ZnSn0.75Si0.25P2 in I-42d, random alloy
functional: r2SCAN
ΔH_mix: 13.3 meV atom⁻¹
regular-solution interaction parameter: 0.284 eV per shared site
D_calc: 4.28 g/cm^3
relative volume deviation from Vegard's law: 0.0 %

AgIn(Te0.375Se0.625)2 in I-42d, substitutionally disordered alloy
functional: r2SCAN+rVV10
ΔH_mix: 8.0 meV atom⁻¹
regular-solution interaction parameter: 0.069 eV per shared site
D_calc: 5.84 g/cm^3
relative volume deviation from Vegard's law: -0.2 %

Cr3Ge0.75Ir0.25 in Pm-3n, substitutionally disordered alloy
functional: r2SCAN
ΔH_mix: -6.5 meV atom⁻¹
regular-solution interaction parameter: -0.138 eV per shared site
D_calc: 8.10 g/cm^3
relative volume deviation from Vegard's law: 3.1 %

Cd0.943Ge0.057Te in F-43m, substitutionally disordered alloy
functional: r2SCAN+rVV10
ΔH_mix: 4.3 meV atom⁻¹
regular-solution interaction parameter: 0.159 eV per shared site
D_calc: 5.67 g/cm^3
relative volume deviation from Vegard's law: 0.0 %

(Ti0.25V0.75)2GeC in P63/mmc, substitutionally disordered alloy
functional: r2SCAN
ΔH_mix: 6.5 meV atom⁻¹
regular-solution interaction parameter: 0.069 eV per shared site
D_calc: 6.35 g/cm^3
relative volume deviation from Vegard's law: -0.2 %

BeSSe (Se fraction 0.892) in F-43m, substitutionally disordered alloy
functional: r2SCAN
ΔH_mix: 4.9 meV atom⁻¹
regular-solution interaction parameter: 0.102 eV per shared site
D_calc: 4.08 g/cm^3
relative volume deviation from Vegard's law: 0.0 %

Pb0.257Sn0.743Te in Fm-3m, random alloy
functional: r2SCAN+rVV10
ΔH_mix: 2.8 meV atom⁻¹
regular-solution interaction parameter: 0.029 eV per shared site
D_calc: 6.86 g/cm^3
relative volume deviation from Vegard's law: 0.8 %

CaFe3CuAl8 in I4/mmm, substitutionally disordered alloy
functional: r2SCAN
ΔH_mix: 7.2 meV atom⁻¹
regular-solution interaction parameter: 0.124 eV per shared site
net magnetic spin moment μ_spin: 0.43 μB per atom
D_calc: 4.19 g/cm^3
relative volume deviation from Vegard's law: -0.3 %

Ga0.633Ru0.367As in F-43m, random alloy
functional: r2SCAN
ΔH_mix: 118.8 meV atom⁻¹
regular-solution interaction parameter: 1.023 eV per shared site
net magnetic spin moment μ_spin: 0.00 μB per atom
D_calc: 5.92 g/cm^3
relative volume deviation from Vegard's law: 0.9 %

Hf0.938Mo0.062O2 in P21/c, substitutionally disordered alloy
functional: r2SCAN
ΔH_mix: 4.6 meV atom⁻¹
regular-solution interaction parameter: 0.234 eV per shared site
net magnetic spin moment μ_spin: 0.04 μB per atom
D_calc: 9.90 g/cm^3
relative volume deviation from Vegard's law: 0.1 %

VGaO3 in C2/c, substitutionally disordered alloy
functional: r2SCAN+U
ΔH_mix: 19.2 meV atom⁻¹
regular-solution interaction parameter: 0.192 eV per shared site
D_calc: 5.64 g/cm^3
relative volume deviation from Vegard's law: 0.5 %

Sc0.375Bi0.625VO4 in I41/amd, substitutionally disordered alloy
functional: r2SCAN
ΔH_mix: 19.4 meV atom⁻¹
regular-solution interaction parameter: 0.498 eV per shared site
D_calc: 5.44 g/cm^3
relative volume deviation from Vegard's law: 0.3 %

CaMo0.5Mn0.5O3 in Pnma, substitutionally disordered alloy
functional: r2SCAN+U
ΔH_mix: -37.1 meV atom⁻¹
regular-solution interaction parameter: -0.743 eV per shared site
net magnetic spin moment μ_spin: 0.00 μB per atom
D_calc: 4.67 g/cm^3
relative volume deviation from Vegard's law: 4.5 %

B0.933Cr0.067As in F-43m, substitutionally disordered alloy
functional: r2SCAN
ΔH_mix: 71.3 meV atom⁻¹
regular-solution interaction parameter: 2.290 eV per shared site
net magnetic spin moment μ_spin: 0.10 μB per atom
D_calc: 5.17 g/cm^3
relative volume deviation from Vegard's law: 0.2 %

Ge0.943Pb0.057Te in R3m, random alloy
functional: r2SCAN+rVV10
ΔH_mix: 7.5 meV atom⁻¹
regular-solution interaction parameter: 0.279 eV per shared site
D_calc: 6.23 g/cm^3
relative volume deviation from Vegard's law: 0.6 %

Sc2Te0.75S2.25 in Fddd, substitutionally disordered alloy
functional: r2SCAN+rVV10
ΔH_mix: 38.5 meV atom⁻¹
regular-solution interaction parameter: 0.342 eV per shared site
D_calc: 3.70 g/cm^3
relative volume deviation from Vegard's law: 0.5 %